CsLaSe2 (space group R-3m)
functional: HISS
unit cell volume (hexagonal axes): 433.6 Å³
number of atoms in the cell: 12

A15 AuNb3
functional: GGA-PBEsol
unit cell volume (Z = 2): 138.5 Å³

Sc2InGaO6 (space group P-3m1)
functional: GGA-PBE
unit cell volume: 125.3 Å³
number of atoms in the cell: 10
volume per atom: 12.53 Å³

MoS4Ti (space group Cm)
functional: optB88-vdW
unit cell volume (12 atoms): 224.2 Å³

VZrCN (space group R3m)
functional: PET-OMat-S (machine-learned potential)
unit cell volume (hexagonal axes, Z = 3): 129.0 Å³
volume per atom: 10.75 Å³

InSb2O4Br (space group P4/mmm)
functional: r²SCAN
unit cell volume: 126.7 Å³
number of formula units Z: 1

ScGeBi3Se7 (space group P3m1)
functional: r2SCAN+rVV10
unit cell volume (12 atoms): 323.2 Å³
volume per atom: 26.93 Å³

Na2Se4TaTl (space group I-42m)
functional: GGA-PBEsol
unit cell volume (Z = 2): 426.3 Å³
volume per atom: 26.64 Å³

C2TiW (space group P-6m2)
functional: r²SCAN
unit cell volume (4 atoms): 47.88 Å³
volume per atom: 11.97 Å³

I5MnW (space group Ama2)
functional: r2SCAN+U
unit cell volume (28 atoms): 1305 Å³

Ag2MgSiTe4 (space group I-42m)
functional: r²SCAN
unit cell volume: 500.1 Å³
number of atoms in the cell: 16
volume per atom: 31.25 Å³

NO3Sr2Ta (space group Immm)
functional: r²SCAN
unit cell volume: 206.6 Å³
number of atoms in the cell: 14

Ga2MoO6 (space group Pbcn)
functional: r²SCAN
unit cell volume: 378.4 Å³
number of formula units Z: 4

Al4Zn5 (space group I4/mmm)
functional: r²SCAN
unit cell volume (18 atoms): 273.2 Å³
volume per atom: 15.18 Å³

CSi2Sn3 (space group I-4m2)
functional: GGA-PBE
unit cell volume (Z = 2): 288.8 Å³
volume per atom: 24.06 Å³

AsBa2 (space group I4/mmm)
functional: GGA-PBEsol
unit cell volume (Z = 4): 428.0 Å³
volume per atom: 35.66 Å³